Within SCAN, tetragonal ordered Mg0.5Hg0.5Te (I-42d, no. 122) is found to have a volume of the conventional unit cell of 541.5 Å³, a number of atoms in the cell of 16 and a volume per atom of 33.84 Å³. LaY (R3m) was studied in PET-OMAD-S (machine-learned potential), where its unit cell volume (hexagonal axes) equals 586.4 Å³ and its number of formula units Z equals 9.